r2SCAN predicts that Ru₂RhCo₂Al₅ [Pm] has an avg. distance from Ru to its 8 NNs of 2.537 angstrom and an avg. distance from Rh to its 8 NNs of 2.571 angstrom.